- Ge2N2S (Cmc21): DFT-HSE06 conventional cell volume (20 atoms) 315.9 Å³
- Ba-Mg-Cd compound BaMg5Cd2 (Immm): MACE-MPA-0 (machine-learned potential) unit cell volume (Z = 2) 441.4 Å³, volume per atom 27.59 Å³
- L12 FePd3: PET-OMat-S (machine-learned potential) volume of the unit cell (4 atoms) 58.76 Å³
- barium strontium iron oxide Ba2SrFe2O6 (I4/mmm): r²SCAN+U unit cell volume 327.8 Å³, number of atoms in the cell 22
- Sr-Pd compound SrPd5 (F-43m): PET-OMat-S (machine-learned potential) cell volume V 443.9 Å³, number of formula units Z 4, volume per atom 18.50 Å³
- NiAs-type CrSb: DFT-PBEsol volume of the conventional unit cell 77.26 Å³, number of atoms in the cell 4
- TbInAs (P-6m2): MACE-MPA-0 (machine-learned potential) cell volume (Z = 1) 72.68 Å³
- ZnScAlO4 (Imma): DFT-PBEsol cell volume V (Z = 4) 296.6 Å³
- barium magnesium tantalum antimonide Ba3Mg2Ta3Sb10 (Amm2): PET-MAD-S 1.6 (machine-learned potential) volume of the conventional unit cell (36 atoms) 969.4 Å³, volume per atom 26.93 Å³
- In3GaSe4 (Pm): optB88-vdW unit cell volume 239.8 Å³, number of atoms in the cell 8
- Ni-Zn compound Ni4Zn3 (I4/mmm): BEEF-vdW unit-cell volume 172.9 Å³, number of formula units Z 2
- cesium rubidium sulfide CsRbS8 (C2): DFT-r2SCAN volume of the unit cell 739.8 Å³, number of atoms in the cell 20
- MnNi7 (P4/mmm): DFT-r2SCAN unit cell volume (Z = 1) 86.88 Å³
- Cu2HgSnTe2I2 (Pmma): DFT-r2SCAN cell volume V (Z = 2) 502.7 Å³, volume per atom 31.42 Å³
- thallium tantalum telluride Tl3TaTe4 (I-43m): WC unit cell volume (Z = 2) 544.6 Å³
- GeHfCSn (R3m): DFT-PBEsol cell volume (hexagonal axes, 24 atoms) 469.9 Å³
- Cs2Ba2Mn3TeO12 (P-3m1): r²SCAN+U conventional cell volume (20 atoms) 312.8 Å³, volume per atom 15.64 Å³
- platinum telluride Pt5Te6 (R-3m): r²SCAN+rVV10 unit-cell volume (hexagonal axes) 774.5 Å³, number of formula units Z 3, volume per atom 23.47 Å³
- TaAs (R3m): DFT-PBEsol unit cell volume (hexagonal axes) 206.3 Å³, number of atoms in the cell 12, volume per atom 17.19 Å³
- NaGaVO4 (I-4): MACE-MPA-0 (machine-learned potential) unit cell volume 223.8 Å³, number of atoms in the cell 14
- cadmium aluminum oxide CdAl2O4 (P-42m): MS-PBEl unit cell volume (Z = 1) 94.25 Å³
- hafnium niobium nitride HfNb3N6 (P21/m): DFT-r2SCAN unit cell volume 218.4 Å³, number of atoms in the cell 20
- TaCoNi2Si5 (Imm2): DFT-r2SCAN unit cell volume (18 atoms) 244.9 Å³, volume per atom 13.61 Å³
- W-Mo compound W3Mo (I4/mmm): DFT-r2SCAN unit cell volume 253.5 Å³, number of formula units Z 4
- Pd-Cu compound Pd4Cu (Fmmm): DFT-r2SCAN cell volume V (Z = 4) 285.2 Å³, volume per atom 14.26 Å³
- Li2BiAsO6 (R3): DFT-PBEsol volume of the unit cell (hexagonal axes) 329.9 Å³, number of atoms in the cell 30
- Zr4SSe6Te (Pm): PBE+D3(BJ) volume of the conventional unit cell 296.5 Å³, number of atoms in the cell 12
- CaAg3Nb11O30 (R3): DFT-r2SCAN cell volume (hexagonal axes, Z = 3) 1673 Å³
- GeSi2O6 (C222): DFT-PBEsol volume of the conventional unit cell 263.3 Å³, number of formula units Z 2
- VI2 (Pnnm): r²SCAN+U+rVV10 unit cell volume (Z = 2) 189.5 Å³, volume per atom 31.59 Å³
- zinc tin sulfide ZnSnS3 (R3c): PET-MAD-S 1.6+D3(BJ) (machine-learned potential) cell volume V (hexagonal axes, Z = 6) 594.5 Å³
- yttrium scandium indium nitride YScInN3 (I4mm): r²SCAN+rVV10 volume of the unit cell (12 atoms) 154.6 Å³